r²SCAN gives Y4TeSeS2 (P2/m) a formation energy relative to the convex hull of 33 meV/atom, a crystal binding energy relative to isolated atoms of 5.41 eV/atom, a DOS at the Fermi level of 0.30 per eV per atom, a γ_band of 5.60 mJ/(mol K²), a volumetric mass density of 5.45 g/cm^3 and a SOC-corrected formation energy of -2.013 eV/atom.